Computed values

crystal; functional; remark; result
R32 Ni3S2(01-12) on Fm-3m LuN(100); r2SCAN+rVV10 with HSE06 band edges; this method failed a lab check: a barrier's change between two metals on one substrate; "ΦBn 0.329 eV; ΦBp 0.735 eV"
CuAu(101) on Ca-ended CaTiO3(010) (orthorhombic perovskite structure); r2SCAN+rVV10 with HSE06 band edges; -; ΦBn 1.76 eV
film of hexagonal V2GaC (0001) on tetragonal Ba2ZrO4 (001); r2SCAN+rVV10 with HSE06 band edges; this method failed a lab check: a barrier's change between two metals on one substrate; "ΦBn 0.16 eV; ΦBp 4.45 eV"
NbCr2 on α-Ga2O3(0001); r2SCAN with HSE06 band edges; this method failed its lab check; "ΦBn 0.39 eV; ΦBp 4.24 eV"
single-layer SnS/HfTe2; r2SCAN+rVV10 with HSE06 band edges; this method failed a lab check: a barrier's change between two contacts, against spectra; "ΦBn 1.732 eV; ΦBp 0.406 eV"
Fm-3m Al(100) on Cmc21 SrBi2Ta2O9(100); r2SCAN+rVV10 with HSE06 band edges; this method failed a lab check: a barrier's change between two metals on one substrate; "ΦBn 0.11 eV; ΦBp 3.62 eV"
4H-SiC–a-Ta0.7Hf0.3O2.35 interface; r2SCAN with hybrid band edges; "a learned potential made the glass; this method failed a lab check: barrier for electrons"; conduction band offset (Ta0.7Hf0.3O2.35 minus 4H-SiC) 0.513 eV
film of cubic TbZn (100) on monoclinic InTaO4 (010); r2SCAN+rVV10 with HSE06 band edges; "this method failed a lab check: a barrier's change between two metals on one substrate; 4f levels left out"; "ΦBn 0.625 eV; ΦBp 4.73 eV"